BEEF-vdW predicts that Ti3VSe3Te5 (space group P3m1, trigonal) (remark: another spin order may be lower) has a net magnetic moment per f.u. of 0.96 Bohr magnetons. r²SCAN+SOC gives CoSc3N (space group Pm-3m) (remark: doubtful; another spin order may be lower) a net magnetic moment per f.u. of 1.84 Bohr magnetons.